Simulation summary

- SrGaH5 (Pnma, #62), temperature: 300, mass of: H, mass: 16.0: Boltzmann equation in r2SCAN, with H's mass set to 16 coherence fraction κC/(κP + κC) at 300 K from r2SCAN BTE calculations with one element's mass modified 37.00 %, r2SCAN BTE 4ph share of heat-carrying phonon scattering at T = 300 K with mass substitution on one element 34.0 %, Λ50 at 300 K (phonon BTE, r2SCAN, mass of one element changed) 3.8 nm, lattice thermal conductivity along the a axis at 300 K from the Boltzmann transport equation in r2SCAN with the atomic mass of one element changed 0.70 W/mK, b-axis lattice thermal conductivity at 300 K (BTE, r2SCAN) with the atomic mass of one element changed 0.96 W/mK, κL along c at 300 K (r2SCAN BTE, mass of one atomic species changed) 0.70 W/mK